crystal & space group & theory & result \\
\hline
rhombohedral Ca$_6$MgCu$_{22}$ & #160 & r2SCAN & unit cell volume (hexagonal axes, Z = 3) 1360 Å³ \\
hexagonal LiYbSi & #187 & MACE-MPA-0 (machine-learned potential) & volume of the conventional unit cell 184.6 Å³; number of atoms in the cell 9 \\
tetragonal Zr$_4$ZnGa & #97 & PBEsol & unit-cell volume (Z = 2) 233.5 Å³; volume per atom 19.46 Å³ \\
La2Sn2O7 & Fd-3m & r2SCAN & cell volume V (88 atoms) 1235 Å³; volume per atom 14.03 Å³ \\
CuAl2 & I4/mmm & PBE & unit cell volume 88.55 Å³; number of atoms in the cell 6 \\
rhombohedral ordered In$_{0.5}$Ga$_{0.5}$Se & #160 & MACE-MPA-0+D3(BJ) (machine-learned potential) & volume of the unit cell (hexagonal axes, 12 atoms) 325.1 Å³; volume per atom 27.09 Å³ \\
rhombohedral Cs$_2$KCr$_3$H$_{12}$ & #166 & r2SCAN & conventional cell volume (hexagonal axes) 724.1 Å³; number of atoms in the cell 54; volume per atom 13.41 Å³ \\
cubic ZrPd$_2$Sn & #225 & PBEsol & volume of the unit cell 280.5 Å³; number of atoms in the cell 16 \\
orthorhombic Ti$_4$C$_2$P & #63 & r2SCAN & unit cell volume (28 atoms) 347.2 Å³ \\
rhombohedral ordered Si$_{0.4}$Ge$_{0.6}$ & #166 & GFN1-xTB (tight binding) & cell volume (hexagonal axes) 698.5 Å³; number of atoms in the cell 30 \\
triclinic ordered LiIn$_{0.5}$Ga$_{0.5}$S$_{1.5}$Se$_{0.5}$ & #1 & PBEsol & cell volume 174.6 Å³; number of atoms in the cell 8 \\
cubic Ta$_{12}$IrRh$_3$ & #202 & r2SCAN & cell volume (64 atoms) 1089 Å³; volume per atom 17.01 Å³ \\